Calculated properties

With r2SCAN+rVV10, we obtain for K2AgSnCl8 in P-1 a unit cell volume (12 atoms) of 341.3 Å³.
Calculations on Ge3Si4Sn in No. 6 with GFN1-xTB (tight binding) yield a unit cell volume of 191.0 Å³, a number of formula units Z of 1 and a volume per atom of 23.88 Å³.
With Stillinger-Weber (force field), we obtain for Cd2Hg5Se7 in No. 160 a unit cell volume (hexagonal axes) of 1177 Å³ and a number of formula units Z of 3.
Calculations on Au4Ca3Ga4 in No. 71 with r²SCAN yield a unit cell volume (22 atoms) of 453.4 Å³ and a volume per atom of 20.61 Å³.
Calculations on InPd5Si in No. 123 with r²SCAN yield a unit cell volume (Z = 1) of 109.5 Å³.
With r2SCAN0, we obtain for TeTl2 in No. 15 a unit cell volume of 4600 Å³ and a number of atoms in the cell of 132.
Calculations on BaO3Ti in No. 194 with SevenNet-l3i5 (machine-learned potential) yield a unit cell volume of 152.6 Å³ and a number of formula units Z of 2.
With r²SCAN, we obtain for Ba4Co3Ga8Ni in No. 8 a unit cell volume (32 atoms) of 695.5 Å³.
With r²SCAN, we obtain for O3TaTi5 in No. 157 a unit cell volume of 111.1 Å³ and a number of formula units Z of 1.
With PBE+D3(BJ), we obtain for AgAuCd2 in No. 225 a unit cell volume of 294.0 Å³ and a number of formula units Z of 4.
With PET-OMat-S (machine-learned potential), we obtain for FePd3Cu in Cmcm a unit cell volume (Z = 4) of 282.5 Å³ and a volume per atom of 14.12 Å³.
With LDA, we obtain for Br6CdPb2 in No. 162 a unit cell volume (9 atoms) of 269.8 Å³.
With r2SCAN+rVV10, we obtain for AlCrFeScTe6 in No. 11 a unit cell volume (Z = 4) of 1088 Å³.
Calculations on Cu3Ti5 in No. 229 with EAM (force field) yield a unit cell volume (16 atoms) of 249.6 Å³.
Calculations on GeMgO2 in No. 99 with rev-vdW-DF2 yield a unit cell volume of 62.16 Å³, a number of atoms in the cell of 4 and a volume per atom of 15.54 Å³.
Calculations on GaIr2Mg in No. 123 with GGA-PBEsol yield a unit cell volume of 55.80 Å³ and a number of formula units Z of 1.